formula; symmetry; theory; result
CaO3; Aea2; DFT (PBEsol); "cell volume V (Z = 4) 191.4 Å³; volume per atom 11.96 Å³"
OsTi6As; Pm-3; DFT (PBE); "unit cell volume 127.3 Å³; number of formula units Z 1"
KH2PO4; Cc; r2SCAN meta-GGA; "cell volume V 387.2 Å³; number of atoms in the cell 32"
AlZr6Te2; P-62m; r2SCAN meta-GGA; "volume of the conventional unit cell (Z = 1) 199.2 Å³; volume per atom 22.13 Å³"
Zn4AuZr; P6/mmm; PET-MAD-S 1.6 (machine-learned potential); cell volume V (Z = 1) 94.93 Å³
PbSnSr3Li4N6; Cm; MACE-MPA-0 (machine-learned potential); "volume of the unit cell 454.3 Å³; number of atoms in the cell 30; volume per atom 15.14 Å³"
AlNaAsH; P6_3mc; DFT-LDA; "conventional cell volume 142.1 Å³; number of formula units Z 2; volume per atom 17.77 Å³"
HgO; Pm-3m; WC; "volume of the conventional unit cell 26.31 Å³; number of formula units Z 1"
Pt4Y5; P4_12_12; r2SCAN meta-GGA; "cell volume 830.5 Å³; number of atoms in the cell 36"
In3GaSb4; P-43m; DFT (PBE); "volume of the unit cell 278.8 Å³; number of atoms in the cell 8"
Ga4ZnCdO8; F-43m; DFT (PBE); "unit cell volume 640.0 Å³; number of formula units Z 4"
GeSi5; P2/c; PET-OMat-S (machine-learned potential); unit-cell volume (Z = 2) 250.6 Å³